Simulation summary

[r²SCAN] PbCdSeTe (P4/nmm), under 1 GPa pressure (remark: doubtful): 589 nm reflectivity = 48.67 %, n at 589 nm = 4.527, optical extinction coefficient at a wavelength of 589 nm = 2.175